[HSE06] cubic Ba1 Mg1 O6 Sr1 W1 in F-43m, no. 216: theoretical smallest direct band-gap energy Eg,dir = 4.48 eV, theoretical E_gap with SO coupling = 4.39 eV, density ρ = 6.84 g/cm^3, formation energy with respect to competing phases = 10 meV atom⁻¹
[r²SCAN] rhombohedral Al1 Lu1 O3 in R-3c, no. 167: theoretical smallest direct band-gap energy Eg,dir = 6.04 eV